Calculated properties

PBEsol run on YZr₂Ni₉ [R3̄m] finished: volume of the unit cell (hexagonal axes, 36 atoms) = 474.1 Å³, volume per atom = 13.17 Å³
CHGNet 0.3.0 (machine-learned potential) run on PbSnO₃ (lead metastannate) [Amm2] finished: unit cell volume (Z = 2) = 143.5 Å³
SG4 run on chalcopyrite-type CuPN₂ finished: unit cell volume = 150.7 Å³, number of formula units Z = 4, volume per atom = 9.422 Å³
WC run on cassiterite (tin dioxide) finished: unit cell volume (Z = 2) = 75.50 Å³
LAK run on Ta₂HfN₃ [P6̄m2] finished: volume of the unit cell (12 atoms) = 137.0 Å³
optB86b-vdW run on TlAuS₂ [I4̄2d] finished: unit cell volume (16 atoms) = 409.8 Å³, volume per atom = 25.61 Å³
r2SCAN+rVV10 run on Sc6Te2Se [Pnma] finished: cell volume = 803.9 Å³, number of formula units Z = 4
PBEsol run on TaRh₄In₃ [Pmmn] finished: unit cell volume (Z = 2) = 257.0 Å³
r2SCAN run on LaMg4Sn2 [P42/mnm] finished: volume of the conventional unit cell = 355.0 Å³, number of atoms in the cell = 14, volume per atom = 25.36 Å³
r2SCAN run on Ta₂TiNb₃Pt₂ [C2] finished: unit cell volume (16 atoms) = 272.4 Å³
r2SCAN run on KLi₃Ti₂F₁₂ [P312] finished: unit cell volume = 578.5 Å³, number of formula units Z = 1
r2SCAN run on LaSiP₃ [Pna2₁] finished: unit cell volume = 886.4 Å³, number of atoms in the cell = 40
r2SCAN run on GdPdAl [P-62m] finished: unit cell volume (9 atoms) = 181.6 Å³
r2SCAN run on Hf₄ZnC₂Bi₂ [R3m] finished: unit cell volume (hexagonal axes, 27 atoms) = 532.4 Å³
PET-OMat-S (machine-learned potential) run on In5AsAlP7 [R3m] finished: cell volume (hexagonal axes) = 1056 Å³, number of formula units Z = 3
r2SCAN run on Li₃SbS₄ (lithium thioantimonate) [Pmn2₁] finished: unit-cell volume (16 atoms) = 351.2 Å³
LDA run on InAlGa₂P₄ [Amm2] finished: volume of the conventional unit cell = 338.5 Å³, number of formula units Z = 2
r2SCAN+D3(BJ)-ATM run on cubic double perovskite strontium aluminum niobate finished: cell volume V = 469.3 Å³, number of formula units Z = 4, volume per atom = 11.73 Å³
r2SCAN run on Co₅SiB₂ [I4/mcm] finished: volume of the conventional unit cell (32 atoms) = 295.7 Å³, volume per atom = 9.240 Å³
PBEsol run on Ti₄GaSi [I422] finished: volume of the conventional unit cell = 187.2 Å³, number of atoms in the cell = 12
EAM (force field) run on Ni₃Cu₇ [Cm] finished: cell volume V = 234.8 Å³, number of formula units Z = 2
PBEsol run on ZrSc₇Si [Fmm2] finished: cell volume (36 atoms) = 777.1 Å³
PET-OMat-S (machine-learned potential) run on NbNi9Al2 [P4/mmm] finished: unit cell volume (12 atoms) = 139.3 Å³, volume per atom = 11.61 Å³
r2SCAN run on SrMg₂In₂ [I4/mmm] finished: unit cell volume (Z = 2) = 284.1 Å³